Computed values

Au<sub>2</sub>Cu<sub>3</sub> [R-3m]
functional: r2SCAN+rVV10
conventional cell volume (hexagonal axes): 219.7 Å³
number of formula units Z: 3
volume per atom: 14.65 Å³